Calculated properties

L12-ordered CrPt3 | hybrid DFT (HSE06) | average DOS within approximately ±0.4 eV of the Fermi level 0.836 states/eV per atom | spin polarization P close to the Fermi level 51.10 % | largest on-site spin moment 3.410 Bohr magnetons; vs measured: ordered moment = 2.22 μB (for Cr, 300 K, ordered alloy)